Computed values

Task: estimate the HSE06 result for 1T-PdSe2 (space group P-3m1).
Answer: mean density of states in a window of roughly ±0.2 eV centred on E<sub>F</sub> 0.294 states/eV per atom and avg. Fermi velocity v<sub>F</sub> 4.923 10⁵ m/s

Task: estimate the r2SCAN result for LuScTe<sub>2</sub> (space group P-3m1).
Answer: shear modulus G 34 GPa and Young's modulus 88 GPa

Task: estimate the r2SCAN result for Sr<sub>3</sub>Ag<sub>2</sub>Fe<sub>2</sub>O<sub>5</sub>S<sub>2</sub> (space group I4/mmm).
Answer: elastic stiffness constant C<sub>11</sub> 168 GPa, elastic stiffness constant C<sub>12</sub> 107 GPa, elastic stiffness constant C<sub>13</sub> 61.4 GPa, elastic stiffness constant C<sub>33</sub> 116 GPa, elastic stiffness constant C<sub>44</sub> 48.7 GPa and elastic stiffness constant C<sub>66</sub> 82.7 GPa

Q: What does r2SCAN give for LaCoSi<sub>2</sub> (space group Cmcm) (remark: the magnetic order is undecided)?
A: The net magnetization is 0.00 Bohr magnetons per atom.

Task: estimate the r2SCAN result for Mn3Ir (space group P63/mmc).
Answer: atomic volume 14.1 A^3/atom

Task: estimate the r2SCAN+U result for MoUO5 (space group Pcca).
Answer: highest magnetic moment on any atom 0.89 μB, μ<sub>0M</sub> 0.00 T and energy gain of the FM state over the most stable alternative spin configuration -6 meV per magnetic atom

Task: estimate the r2SCAN result for the neutral barium vacancy (VBa) in Ba<sub>3</sub>Zn<sub>5</sub>In<sub>2</sub>O<sub>11</sub> (space group F-43m) (in the barium-rich limit).
Answer: unrelaxed defect formation energy 9.19 eV

Task: estimate the r2SCAN result for HfPd6Bi (space group P4/mmm).
Answer: electronic DOS at the Fermi energy 0.37 per eV per atom

Q: What does r2SCAN give for Fe6ErGe6 (space group P6/mmm)?
A: The interband part of Im ε(ω) at a photon energy of 0.5 eV is 52, the interband part of Im ε(ω) at a photon energy of 0.75 eV is 44, the interband part of Im ε(ω) at a photon energy of 1 eV is 36, the interband part of Im ε(ω) at a photon energy of 1.25 eV is 28, the interband part of Im ε(ω) at a photon energy of 1.5 eV is 27 and the interband part of Im ε(ω) at a photon energy of 2 eV is 22.

Q: What does PBEsol give for HfTiPdCu (space group P4mm)?
A: The bulk modulus K is 152 GPa.

Q: What does r2SCAN give for YRh<sub>2</sub>Sn (space group Fm-3m)?
A: The λ at the reflectance dip is 530 nm and the reflectance at the local minimum of the reflection spectrum is 39 %.

Q: What does HSE06 give for YAu3Ge (space group P4mm) (remark: without LO-TO splitting)?
A: The highest optical phonon frequency at Γ is 260 cm⁻¹.

Q: What does HSE06 give for TiMoF<sub>6</sub> (space group C2/m)?
A: The largest absolute integrated magnetization in any Mo atomic sphere is 1.74 μB and the largest absolute integrated magnetization in any Ti atomic sphere is 0.71 μB.

Q: What does r2SCAN+rVV10 give for AlNaRb2Cl6 (space group Fm-3m)?
A: The highest-frequency Cl NQR line is 10.5 MHz.

Q: What does r2SCAN+rVV10 with HSE06 band edges give for nickel substituting for bismuth (NiBi) in rhombohedral bismuth iodide (space group R-3) (chemical potentials set by the host's decomposition products)?
A: The energy of defect formation with the Fermi level at the gap centre is 1.12 eV.

Task: estimate the r2SCAN result for Sc<sub>2</sub>MgNbC (space group P4/mmm).
Answer: atomic volume 18.1 A^3/atom

Q: What does GLLB-SC give for BaTeI (space group Immm)?
A: The computed smallest valence-to-conduction band gap at the same k-point is 2.126 eV.

Task: estimate the r2SCAN+rVV10 result for Tl<sub>5</sub>InI<sub>6</sub> (space group C2/m).
Answer: number of electrons in occupied 6s states per Tl atom 2.0, DOS-weighted average of E − E<sub>VBM</sub> over occupied Tl 6s states -4.55 eV, number of electrons in occupied 6p states per Tl atom 0.9, number of electrons in occupied 5s states per In atom 1.9, DOS-weighted average of E − E<sub>VBM</sub> over occupied In 5s states -2.82 eV and number of electrons in occupied 5p states per In atom 1.0

Task: estimate the r2SCAN+rVV10 result for Rb<sub>3</sub>Sc<sub>2</sub>InS<sub>6</sub> (space group C2/m).
Answer: energy separation ΔE to the next valence band 0.00 eV

Q: What does r2SCAN give for CsLiNbF<sub>6</sub> (space group P312)?
A: The energy above the convex hull is 46 meV per atom, the cohesive energy per atom is 4.79 eV atom⁻¹ and the density ρ is 3.48 g/cm3.

Task: estimate the r2SCAN+rVV10 result for C<sub>16</sub>H<sub>20</sub>N<sub>2</sub>O<sub>6</sub> (space group P-1).
Answer: electron effective mass m* 6.20 m_e

Q: What does r2SCAN give for Mg<sub>2</sub>Ni<sub>21</sub>B<sub>6</sub> (space group Fm-3m)?
A: The Ni 3d PDOS at E<sub>F</sub> (states/eV/Ni atom) is 0.69 and the B 2p PDOS at E<sub>F</sub> (states/eV/B atom) is 0.15.

Task: estimate the r2SCAN+rVV10 result for the 119Sn Mössbauer spectrum of KTlSn2Cl6 (space group C2/c).
Answer: Sn isomer shift relative to CaSnO<sub>3</sub> or SnO<sub>2</sub> 3.80 mm/s, quadrupole splitting ΔE<sub>Q</sub> of Sn 0.87 mm/s, principal EFG component V<sub>zz</sub> at the Sn site -9.81 ×10²¹ V/m² and electric field gradient asymmetry η at the tin nucleus 0.66

Task: estimate the r2SCAN result for Sr<sub>4</sub>Sn<sub>4</sub>O<sub>11</sub> (space group Pm) (remark: has imaginary modes).
Answer: phonon ω<sub>min</sub> (imaginary modes negative) -53 cm⁻¹, ω<sub>max</sub> 750 cm⁻¹ and maximum longitudinal phonon frequency at the Gamma point 747 cm⁻¹